formula; space group; case; method; remark; result
BaBi6O4(PO4)4; P-1; electrons; r2SCAN + spin-orbit coupling; -; "thermopower at 900 K for a doping level of 1e+18 cm⁻³ -754 uV/K; thermopower at 900 K for a doping level of 1e+19 cm⁻³ -556 uV/K; thermopower at 900 K for a doping level of 1e+20 cm⁻³ -356 uV/K; thermopower at 900 K for a doping level of 1e+21 cm⁻³ -153 uV/K"
Sb2AsS2; No. 12; n-type conduction; HSE06 + spin-orbit coupling; -; "thermopower at 900 K for a doping level of 1e+18 cm⁻³ -302 uV/K; thermopower at 900 K for a doping level of 1e+19 cm⁻³ -360 uV/K; thermopower at 900 K for a doping level of 1e+20 cm⁻³ -195 uV/K; thermopower at 900 K for a doping level of 1e+21 cm⁻³ -95 uV/K"
GeP7; No. 14; n-type conduction; HSE06 + spin-orbit coupling; -; "thermopower at 900 K for a doping level of 1e+18 cm⁻³ -661 uV/K; thermopower at 900 K for a doping level of 1e+19 cm⁻³ -505 uV/K; thermopower at 900 K for a doping level of 1e+20 cm⁻³ -310 uV/K; thermopower at 900 K for a doping level of 1e+21 cm⁻³ -132 uV/K"
BiMg2InO6; No. 146; n-type conduction; r2SCAN + spin-orbit coupling; -; "thermopower at 900 K for a doping level of 1e+18 cm⁻³ -509 uV/K; thermopower at 900 K for a doping level of 1e+19 cm⁻³ -313 uV/K; thermopower at 900 K for a doping level of 1e+20 cm⁻³ -139 uV/K"
Ag3VSe3S; No. 160; n-type conduction; r2SCAN + spin-orbit coupling; "The undoped crystal's own electrons and holes change the coefficient by 10 μV/K or more up to 10¹⁹ per cm³ at 600 K and up to 10²⁰ at 900 K, and the second set's often at heavier doping and lower temperature too. Those values, of which some even have their sign reversed, hang on the gap, and on giving electrons and holes the same relaxation time. r2SCAN usually makes a gap too narrow. HSE06 gives these bands a gap of 1.53 eV; The electrons are so heavy that they may hop rather than move in bands, which the calculation assumes"; "thermopower at 900 K for a doping level of 1e+18 cm⁻³ 387 uV/K; thermopower at 900 K for a doping level of 1e+19 cm⁻³ 206 uV/K; thermopower at 900 K for a doping level of 1e+20 cm⁻³ -417 uV/K; thermopower at 900 K for a doping level of 1e+21 cm⁻³ -265 uV/K"
SbAs3Se6; P21/m; holes; HSE06 + spin-orbit coupling; -; "thermopower at 900 K for a doping level of 1e+18 cm⁻³ 247 uV/K; thermopower at 900 K for a doping level of 1e+19 cm⁻³ 467 uV/K; thermopower at 900 K for a doping level of 1e+20 cm⁻³ 279 uV/K; thermopower at 900 K for a doping level of 1e+21 cm⁻³ 108 uV/K"
InGa2Sb3; No. 9; n-type conduction; r2SCAN + spin-orbit coupling; The undoped crystal's own electrons and holes change the coefficient by 10 μV/K or more up to 10¹⁸ per cm³ at 600 K and up to 10¹⁹ at 900 K, and the second set's often at heavier doping and lower temperature too. Those values hang on the gap, and on giving electrons and holes the same relaxation time. r2SCAN usually makes a gap too narrow. HSE06 gives these bands a gap of 0.40 eV; "thermopower at 900 K for a doping level of 1e+18 cm⁻³ -168 uV/K; thermopower at 900 K for a doping level of 1e+19 cm⁻³ -237 uV/K; thermopower at 900 K for a doping level of 1e+20 cm⁻³ -176 uV/K"
Hf3Ni4Sb4; No. 121; n-type conduction; HSE06 + spin-orbit coupling; -; "thermopower at 900 K for a doping level of 1e+18 cm⁻³ -236 uV/K; thermopower at 900 K for a doping level of 1e+19 cm⁻³ -468 uV/K; thermopower at 900 K for a doping level of 1e+20 cm⁻³ -293 uV/K; thermopower at 900 K for a doping level of 1e+21 cm⁻³ -124 uV/K"
potassium tetraselenoantimonate (K3SbSe4); No. 161; holes in the valence band; HSE06 + spin-orbit coupling; -; "thermopower at 900 K for a doping level of 1e+18 cm⁻³ 741 uV/K; thermopower at 900 K for a doping level of 1e+19 cm⁻³ 543 uV/K; thermopower at 900 K for a doping level of 1e+20 cm⁻³ 347 uV/K; thermopower at 900 K for a doping level of 1e+21 cm⁻³ 162 uV/K"
huntite-type dysprosium aluminium borate; -; holes in the valence band; HSE06 hybrid DFT; The holes are so heavy that they may hop rather than move in bands, which the calculation assumes; "thermopower at 900 K for a doping level of 1e+18 cm⁻³ 962 uV/K; thermopower at 900 K for a doping level of 1e+19 cm⁻³ 764 uV/K; thermopower at 900 K for a doping level of 1e+20 cm⁻³ 566 uV/K; thermopower at 900 K for a doping level of 1e+21 cm⁻³ 368 uV/K"
magnesium iodate (Mg(IO3)2); No. 4; holes in the valence band; r2SCAN + spin-orbit coupling; The holes are so heavy that they may hop rather than move in bands, which the calculation assumes; "thermopower at 900 K for a doping level of 1e+18 cm⁻³ 860 uV/K; thermopower at 900 K for a doping level of 1e+19 cm⁻³ 662 uV/K; thermopower at 900 K for a doping level of 1e+20 cm⁻³ 464 uV/K; thermopower at 900 K for a doping level of 1e+21 cm⁻³ 267 uV/K"
Sr3GaN3; No. 176; n-type conduction; HSE06 + spin-orbit coupling; -; "thermopower at 900 K for a doping level of 1e+18 cm⁻³ -466 uV/K; thermopower at 900 K for a doping level of 1e+19 cm⁻³ -272 uV/K; thermopower at 900 K for a doping level of 1e+20 cm⁻³ -108 uV/K"